At the r2SCAN+U level, Co3 F5 O1 in P-1, #2 shows an electron effective mass at 6° from the normal to the ab plane of 5.0 m₀ and an effective electron mass at 7° to the a direction of 14 m₀. According to r2SCAN+rVV10, Cl6 Pd1 Ra1 in R-3m, #166 has an ab-plane effective electron mass of 0.95 m₀ and a c-axis electron effective mass of 0.53 m₀. According to r2SCAN+rVV10, C10H23NO4 in P-1, #2 has an electron effective mass me* at 24° to [110] of 1.9 m₀ and an electron effective mass me* at 11° to [1−10] of 3.5 m₀. According to r2SCAN+rVV10, Ac1 Ba2 K1 S4 in P2/m, #10 has an electron effective mass along the b axis of 0.35 m₀, an electron effective mass along [101] of 0.36 m₀ and an electron effective mass along [10−1] of 2.6 m₀. According to r2SCAN+U, Mg2 O6 V1 W1 in P1, #1 has an effective electron mass at 18° to the a direction of 1.9 m₀, an electron effective mass at 11° from the normal to the ab plane of 3.0 m₀ and an electron effective mass me* at 15° to [1−10] of 6.1 m₀. According to r2SCAN, Na6 O25 Se2 W6 in C2, #5 has an electron effective mass along the b axis of 3.8 m₀. According to r2SCAN+rVV10, Ba1 Cd2 Cl9 Cs3 in P-3m1, #164 has an ab-plane effective electron mass of 0.36 m₀ and a c-axis electron effective mass of 0.62 m₀. According to r2SCAN+rVV10, Br4 H2 Pt1 in P-1, #2 has an electron effective mass me* at 11° to [10−1] of 0.39 m₀, an electron effective mass me* at 23° to [1−11] of 0.80 m₀ and an electron effective mass me* at 17° to [110] of 18 m₀.